R-3m Bi3Se4(0001) on P4/nmm WO3(001)
functional: r2SCAN+rVV10 with HSE06 band edges
remark: this method failed a lab check: a barrier's change between two metals on one substrate
electron barrier: -0.347 eV
hole barrier: 2.01 eV

hexagonal AsC2Hf4P in No. 187
functional: r²SCAN
unscreened plasma energy of free electrons: 4.41 eV
least unscreened plasma energy over polarisations: 1.77 eV
lowest plasmon: 20.23 eV
sunlight absorbed by an opaque piece: 52 %
daylight through a 10 nm film: 33 %
width of hyperbolic range: 0.41 eV

triclinic Hg4Pb2S3Se3 in No. 1, +3% biaxial strain in the (001) plane
functional: HSE06
computed smallest direct gap: 2.058 eV

trigonal AlCrF6 in No. 149
functional: r2SCAN+U
remark: the magnetic order is undecided
largest atomic moment: 2.42 μB
magnetisation: 0.42 T
lead of parallel spins over the best other order: -0.1 meV per magnetic atom

trigonal Al3AsN2 in No. 156
functional: HSE06
volume: 13.7 Å³/atom

monoclinic LuO7P2Rb in No. 14
functional: r2SCAN shifted to the HSE06 gap
refractive index at long wavelengths: 1.58
electronic permittivity: 2.49
refractive index at 589 nm: 1.59
birefringence at long wavelengths: 0.016
birefringence at 589 nm: 0.017
Abbe number: 75

orthorhombic AgAl8Ir2Ni2Pt3 in No. 38
functional: TM
density of states within about 0.4 eV of the Fermi level: 0.338 states/eV per atom

triclinic B2O5Zn2 in No. 2
functional: r²SCAN
hydrostatic bulk modulus: 119 GPa